Simulation summary

BLYP run on ordered Na0.75Li0.25S in C222 finished: mean electron mass = 0.66 electron masses
r2SCAN+rVV10 run on Cs2NaSbCl6 double perovskite in Fm-3m finished: density = 3.41 g/cm³, energy above competing phases = -4 meV/atom, cohesive energy = 3.19 eV/atom
DFT-r2SCAN run on Co73B27 metallic glass (remark: a learned potential made the glass) finished: density = 8.17 g/cm³
DFT-r2SCAN run on Ba2LaRuO6 in C2/m finished: calculated band gap = 1.16 eV
DFT-r2SCAN run on Cu8SnS8 in P-4m2 finished: interband ε2 (3 eV) = 1.9, interband ε2 (5 eV) = 6.4
GW (G0W0@PBEsol) run on ordered In0.1Ga0.1Al0.8As0.4P0.6 in Pm, +1.5% (001) biaxial strain, out-of-plane dimension fixed finished: calculated band gap = 1.97 eV
DFT-r2SCAN run on Pd6PtGe in Cmmm finished: calculated band gap with spin-orbit coupling = 0.00 eV
DFT-r2SCAN run on Li2CdGeO4 in Pmn21, at 300 K finished: lattice thermal conductivity (a) = 10 W/(m K), lattice thermal conductivity (b) = 4.3 W/(m K), lattice thermal conductivity (c) = 6.5 W/(m K)
r2SCAN+rVV10 run on Ba4PSe2Cl in P2/m finished: electrons per atom (filled shells, Ba 5p) = 6.0, band centre from the valence band top (filled shells, Ba 5p) = -13.24 eV, electrons per atom (filled shells, P 3p) = 5.0, band centre from the valence band top (filled shells, P 3p) = -0.53 eV, electrons per atom (filled shells, Se 4p) = 5.5, band centre from the valence band top (filled shells, Se 4p) = -2.29 eV
r2SCAN+rVV10 with HSE06 band edges run on 1T-SnSe2 in P-3m1, F on Se's site, in the growth that favours it most (remark: further charges may be stable) finished: formation energy with Fermi level at valence band top (charge +1) = -0.37 eV, formation energy with Fermi level at valence band top (charge 0) = 0.91 eV
r2SCAN+rVV10 run on KCu2VBr8 in P-1 finished: calculated least direct gap = 0.23 eV
PBE0 run on wurtzite ZnS finished: calculated smallest direct gap = 4.042 eV [lab value: band gap 3.91 eV (2H, 2 K, gap at Gamma)]